Calculated properties

## triclinic CrZnO₃ [No. 2]
r2SCANh results
electronic band gap (r2SCANh hybrid meta-GGA): 1.46 eV
E_g,dir − E_g (r2SCANh): 0.00 eV